Task: estimate the r2SCAN+rVV10 result for Np2LiKCl8 [P-1].
Answer: E_above_hull 117 meV atom⁻¹, energy of cohesion 4.23 eV per atom, theoretical density 3.85 g cm⁻³ and heat of formation with spin-orbit effects included -2.282 eV per atom

Task: estimate the r2SCAN with HSE06 band edges result for Cl on O's site in Ca2(Se2O5)(SeO3) [P-1] (site 2i at 0.25 0.07 0.96).
Answer: zero-phonon line for electron capture in charge state +1 2.57 eV, Franck–Condon relaxation energy on electron trapping by the +1 charge state 1.84 eV, ⟨ħω⟩ (e⁻ capture, initial q = +1) 39 meV, lower limit on the Huang–Rhys factor for electron capture by a center of charge +1 46.9 and classical barrier for nonradiative electron capture in the +1 charge state 0.07 eV